Calculated properties

formula, symmetry, method, remark, result
WReSe₄, P6̄m2, PBE+D3(BJ), -, unit cell volume 116.9 Å³; number of atoms in the cell 6
Na2PdI6, I4/mmm, MACE-MPA-0 (machine-learned potential), doubtful: it relaxed to a cell whose proportions differ from the given one's by over 8%, unit cell volume 664.9 Å³; number of atoms in the cell 18
rutile GeO2, P42/mnm, rigid-ion Morse (force field), -, unit cell volume (6 atoms) 56.42 Å³
ScIn2Al3N6, P31m, DFT (PBEsol), -, unit cell volume (Z = 1) 152.1 Å³